DFT results

PBEsol+DMFT predicts that Ni substituting for V in MgV2O4 (I41/amd) (1 in 8) has a max. long-lived d moment (PM state) of 1.876 μ_B and a max. instantaneous d moment of 2.072 μ_B.
r²SCAN+U predicts that Y2MnCrO6 (P21/c) (at 600 K) has a median mean free path of heat carriers of 19 nm, a median group velocity vg of the heat carriers of 3.6 km s⁻¹ and a median τph (heat carriers) of 5.0 ps.
HSE06 hybrid DFT predicts that a random alloy of Al1.5Rh0.5O3 (R-3c) has a calculated electronic band gap Eg with SOC included of 3.78 eV.
HSE06 hybrid DFT predicts that InGa2AlSb4 (I-4, no. 82) has a calculated VBM–CBM gap of 1.00 eV.